crystal, space group, functional, result
Hg6S3SeTe2, #12, PET-OMat-S (machine-learned potential), cell volume 603.8 Å³; number of formula units Z 2
KLiNb2O6, #160, SevenNet-0 (machine-learned potential), cell volume (hexagonal axes) 503.8 Å³; number of atoms in the cell 30
InAl3N3P, Amm2, HSE06, cell volume 219.6 Å³; number of formula units Z 2
MoN2V, #156, r²SCAN, cell volume (Z = 2) 74.60 Å³; volume per atom 9.325 Å³
InLa7, #225, PBEsol, cell volume (32 atoms) 1012 Å³
IrRh3Y2, #166, r²SCAN, cell volume (hexagonal axes) 317.3 Å³; number of formula units Z 3
Cr2MgO6Ti, #146, r2SCAN+U, "cell volume (hexagonal axes, 30 atoms) 299.1 Å³"
AuLi2, Immm, PET-OMat-S (machine-learned potential), cell volume 92.39 Å³; number of atoms in the cell 6
Cd3Hg2Se2Te3, Cm, Stillinger-Weber (force field), cell volume 627.4 Å³; number of formula units Z 2
spinel CoCr2O4, -, rigid-ion Morse (force field), cell volume (Z = 8) 589.6 Å³; volume per atom 10.53 Å³
GeLiP, #160, OFR2, "cell volume (hexagonal axes, Z = 3) 166.4 Å³"
BiNaS2, #141, r2SCAN+rVV10, cell volume 367.2 Å³; number of atoms in the cell 16; volume per atom 22.95 Å³
Mn2Sb4Zn3, #156, r2SCAN+rVV10, cell volume 208.6 Å³; number of formula units Z 1; volume per atom 23.18 Å³
Ta2WMo3, Amm2, PET-MAD-S 1.6 (machine-learned potential), cell volume 197.2 Å³; number of atoms in the cell 12
Pd5SbSe2, I4/mmm, r2SCAN+rVV10, cell volume (Z = 2) 293.4 Å³
ScHf5N4, C2/m, PBEsol, cell volume (Z = 2) 271.3 Å³
PPt3Y, #107, BEEF-vdW, cell volume 178.4 Å³; number of atoms in the cell 10; volume per atom 17.84 Å³
Li2N2W, #194, r²SCAN, cell volume (10 atoms) 87.10 Å³
BaCuO2, Cmcm, r²SCAN, cell volume 288.0 Å³; number of formula units Z 4
Al2PoTi4, #129, r²SCAN, cell volume 257.2 Å³; number of atoms in the cell 14
O7Pb2Zr2, #227, r²SCAN, cell volume 1234 Å³; number of atoms in the cell 88
Ba3FeN4Ti, #12, r²SCAN, cell volume 715.7 Å³; number of formula units Z 4
Ca4NbO9Ta, #158, MACE-MPA-0 (machine-learned potential), cell volume 418.0 Å³; number of atoms in the cell 30
Cs2I3Br, Cm, HSE06, cell volume 680.8 Å³; number of formula units Z 2
CaNb2O9Sr3, #164, r2SCAN+rVV10, cell volume (Z = 1) 209.8 Å³; volume per atom 13.99 Å³
Cd2HgTe3, #119, PBEsol, cell volume (12 atoms) 412.6 Å³; volume per atom 34.39 Å³
MoPt2-type Pt2V, -, PET-MAD-S 1.6 (machine-learned potential), cell volume 86.52 Å³; number of formula units Z 2
S4SiTi, #82, r2SCAN+D4, cell volume (Z = 2) 282.5 Å³
BaGeF6, R-3, r2SCAN+rVV10, cell volume (hexagonal axes) 317.8 Å³; number of formula units Z 3
cubic O3SrTi, -, LDA, cell volume (5 atoms) 57.66 Å³
Te12Th7, #174, r2SCAN+rVV10, cell volume (Z = 1) 591.3 Å³; volume per atom 31.12 Å³
Nb2O6Pb, #146, r²SCAN, "cell volume (hexagonal axes, 81 atoms) 1126 Å³"